Calculated properties

crystal; symmetry; functional; cell volume per atom [Å3/atom]
Ba3SrSn2O8; Amm2; DFT (PBEsol); 15.9
Ca2PbI6; R-3m; r2SCAN+rVV10; 41.0
TiMnSi4; P2; r2SCAN meta-GGA; 12.9
Ti4Ir2Si3Ge; Amm2; PET-OMat-S (machine-learned potential); 15.0